DFT results

r2SCAN meta-GGA predicts that Mg3Ag6Zn (P21/m, No. 11) has a cell volume V of 346.4 Å³, a number of formula units Z of 2 and a volume per atom of 17.32 Å³.